Compound, Space group, Case, Theory, "Constant-volume heat capacity CV at 298 K (MLIP, harmonic approximation) [J/(mol K)]", experimental value
Au2HfCl4F2, "Fmmm, no. 69", -, "a learned potential, harmonic, at constant volume, on a structure that the potential relaxed and DFT didn't", 204.3, -
Ti2W5Tc, "P4/mmm, no. 123", -, "a learned potential, harmonic, at constant volume, on a structure that the potential relaxed and DFT didn't", 186.4, -
Ba2CoO3Br, "P4/nmm, no. 129", -, "a learned potential, harmonic, at constant volume, on a structure that the potential relaxed and DFT didn't", 154.7, -
BaBe2(PO4)2, "C2/c, no. 15", element: Ba, "a learned potential, harmonic, at constant volume, on a structure that the potential relaxed and DFT didn't", 194, -
Sc3Mg3Pd2Ag, "P-62m, no. 189", -, "a learned potential, harmonic, at constant volume, on a structure that the potential relaxed and DFT didn't", 211.5, -
LiCa3AsO6, "R-3c, no. 167", element: Ca, "a learned potential, harmonic, at constant volume, on a structure that the potential relaxed and DFT didn't", 208, -
Li4Ca3Si4, "Immm, no. 71", -, "a learned potential, harmonic, at constant volume, on a structure that the potential relaxed and DFT didn't", 243, -
V3PTe3, "P63/m, no. 176", element: Te, "a learned potential, harmonic, at constant volume, on a structure that the potential relaxed and DFT didn't", 160.3, -
ZnOH2I2, "P21, no. 4", -, "a learned potential, harmonic, at constant volume, on a structure that the potential relaxed and DFT didn't", 114.0, -
CaPt3As, "I4mm, no. 107", element: Pt, "a learned potential, harmonic, at constant volume, on a structure that the potential relaxed and DFT didn't", 119.0, -
C3H4SeS, P-1, -, "a learned potential, harmonic, at constant volume, on a structure that the potential relaxed and DFT didn't", 105.3, -
SrCa2WO6, "R3, no. 146", -, "a learned potential, harmonic, at constant volume, on a structure that the potential relaxed and DFT didn't", 196, -
Ca2SbO3(OH)3, "P63cm, no. 185", -, "a learned potential, harmonic, at constant volume, on a structure that the potential relaxed and DFT didn't", 181, -
EuB2O3F2, "P31m, no. 157", -, "a learned potential, harmonic, at constant volume, on a structure that the potential relaxed and DFT didn't", 120.0, -
Lu5ScGa10O24, "I-4c2, no. 120", -, "a learned potential, harmonic, at constant volume, on a structure that the potential relaxed and DFT didn't", 744, -
CdSb7As, P3m1, -, "a learned potential, harmonic, at constant volume, on a structure that the potential relaxed and DFT didn't", 219.6, -
KNiSnO4, "C2, no. 5", -, "a learned potential, harmonic, at constant volume, on a structure that the potential relaxed and DFT didn't", 133.0, -
MgB2N2, R-3m, -, "a learned potential, harmonic, at constant volume, on a structure that the potential relaxed and DFT didn't", 62.0, -
ZrTa4H5, "P2/m, no. 10", element: H, "a learned potential, harmonic, at constant volume, on a structure that the potential relaxed and DFT didn't", 128, -
LaNi5Sb3, "Cmcm, no. 63", element: La, "a learned potential, harmonic, at constant volume, on a structure that the potential relaxed and DFT didn't", 212.4, -
La3Au3Sb4, "I-43d, no. 220", element: Sb, "a learned potential, harmonic, at constant volume, on a structure that the potential relaxed and DFT didn't", 243, -
NaMgBO3, "P213, no. 198", element: Na, "a learned potential, harmonic, at constant volume, on a structure that the potential relaxed and DFT didn't", 100.2, -
TiTcRuSb, P4/nmm, element: Sb, "a learned potential, harmonic, at constant volume, on a structure that the potential relaxed and DFT didn't", 92.0, -
Pt4CuGaGe, P4/mmm, -, "a learned potential, harmonic, at constant volume, on a structure that the potential relaxed and DFT didn't", 166.6, -
YNiGa4, Cmcm, element: Ni, "a learned potential, harmonic, at constant volume, on a structure that the potential relaxed and DFT didn't", 142.2, -
Tl2Cd2Te3, Cmc21, -, "PET-MAD, harmonic, at constant volume, on a structure that the potential relaxed and DFT didn't", 172.2, -
CaPtP, "P63/mmc, no. 194", -, "a learned potential, harmonic, at constant volume, on a structure that the potential relaxed and DFT didn't", 69.3, -
MoO3, P-1, -, "PET-MAD, harmonic, at constant volume, on a structure that the potential relaxed and DFT didn't", 73.2, MoO3 (Pnma): heat capacity 17.92 cal/(mol K) (298 K)
Ta2FeNiH6, Amm2, element: H, "a learned potential, harmonic, at constant volume, on a structure that the potential relaxed and DFT didn't", 122, -
LaPtSi, I41md, -, "PET-MAD, harmonic, at constant volume, on a structure that the potential relaxed and DFT didn't", 71.4, -
Cs2K2AuBi, "Cmcm, no. 63", element: Cs, "a learned potential, harmonic, at constant volume, on a structure that the potential relaxed and DFT didn't", 148.2, -
Cs3RbCu3Cd5Sb15, R3, element: Cs, "a learned potential, harmonic, at constant volume, on a structure that the potential relaxed and DFT didn't", 656, -